Calculated properties

Calculations on ScVCrGa [F-43m] with DFT-r2SCAN yield a direction-averaged CLTE at 300 K (full QHA with r2SCAN) of 16.9 ×10⁻⁶ K⁻¹ and a fraction of the positive contribution to thermal expansion canceled by modes with negative Grüneisen parameters at 300 K (r2SCAN) of 0.00 %.
Calculations on MnCrSe2 [C2/m] with DFT-r2SCAN yield a direction-averaged CLTE at 300 K (full QHA with r2SCAN) of 23.2 ×10⁻⁶ K⁻¹ and a fraction of the positive contribution to thermal expansion canceled by modes with negative Grüneisen parameters at 300 K (r2SCAN) of 0.00 %.
Calculations on CrVO4-type InVO₄ with DFT-r2SCAN yield a direction-averaged CLTE at 300 K (full QHA with r2SCAN) of 4.8 ×10⁻⁶ K⁻¹ and a fraction of the positive contribution to thermal expansion canceled by modes with negative Grüneisen parameters at 300 K (r2SCAN) of 9 %.